Task: estimate the DFT-PBEsol result for YHfIr2 (space group P4/mmm, tetragonal).
Answer: density of states within about 0.2 eV of the Fermi level 0.676 states/eV per atom and mean Fermi velocity 4.143 10⁵ m/s

Q: What does HISS+SOC give for Hf3Ti3CoSeS (space group P-6, hexagonal)?
A: The density of states within about 0.2 eV of the Fermi level is 0.366 states/eV per atom.